compound  symmetry  functional  result
AgAl2  Pmmn  r2SCAN  permittivity at 633 nm (ε1) -28; permittivity at 633 nm (ε2) 22
Sc2ZnSi2  C2/m  r2SCAN  permittivity at 633 nm (ε1) 5.9; permittivity at 633 nm (ε2) 18
RhPtZn6  Fmmm  r2SCAN  permittivity at 633 nm (ε1) -13; permittivity at 633 nm (ε2) 14
Ni6B2As  Immm  r2SCAN  permittivity at 633 nm (ε1) -4.5; permittivity at 633 nm (ε2) 19
ordered Hf2Ge0.5Si0.5C  P-6m2  r2SCAN  permittivity at 633 nm (ε1) 5.8; permittivity at 633 nm (ε2) 19
Ca4Au3In  Pmm2  r2SCAN  permittivity at 633 nm (ε1) -8.6; permittivity at 633 nm (ε2) 7.5
IrPdIn2  P4/mmm  r2SCAN  permittivity at 633 nm (ε1) -1.1; permittivity at 633 nm (ε2) 9.0
Y2Cu5Al5  Pmmm  r2SCAN  permittivity at 633 nm (ε1) 3.0; permittivity at 633 nm (ε2) 21
Y2PtAu3Ga4  P-4m2  r2SCAN  permittivity at 633 nm (ε1) -7.1; permittivity at 633 nm (ε2) 16
Mg6Pd5Zn  Immm  r2SCAN  permittivity at 633 nm (ε1) -11; permittivity at 633 nm (ε2) 6.2
CaYAu3  Cmcm  r2SCAN  permittivity at 633 nm (ε1) -6.2; permittivity at 633 nm (ε2) 9.8
Ni6Ge2As  P-62m  r2SCAN  permittivity at 633 nm (ε1) -5.6; permittivity at 633 nm (ε2) 23
FeNi2Pt  P4/mmm  r2SCAN  permittivity at 633 nm (ε1) -9.5; permittivity at 633 nm (ε2) 34
VMn5Al4  P4/mmm  r2SCAN  permittivity at 633 nm (ε1) 3.1; permittivity at 633 nm (ε2) 18
Ta4W  I4/m  r2SCAN  permittivity at 633 nm (ε2) 14
KAu5  P6/mmm  r2SCAN  permittivity at 633 nm (ε1) 2.5; permittivity at 633 nm (ε2) 7.8
Zr2Cu2Sn  P4/mbm  r2SCAN  permittivity at 633 nm (ε1) 3.1; permittivity at 633 nm (ε2) 20
Ag4AlSn  P4/mmm  r2SCAN  permittivity at 633 nm (ε1) -20; permittivity at 633 nm (ε2) 24
Sr2RhPdIn4  Amm2  r2SCAN  permittivity at 633 nm (ε1) -1.6; permittivity at 633 nm (ε2) 13
Ca3Mg2Ag3  P63/mcm  r2SCAN  permittivity at 633 nm (ε1) -15; permittivity at 633 nm (ε2) 10
Mg4NiRh  P4/mmm  r2SCAN  permittivity at 633 nm (ε1) -4.7; permittivity at 633 nm (ε2) 12
Zr6Pd16Al7  Fm-3m  r2SCAN  permittivity at 633 nm (ε1) -3.5; permittivity at 633 nm (ε2) 19
LaAg7Al5  Imm2  r2SCAN  permittivity at 633 nm (ε1) -11; permittivity at 633 nm (ε2) 23
WPd2Au  P4/mmm  r2SCAN  permittivity at 633 nm (ε1) -7.0; permittivity at 633 nm (ε2) 20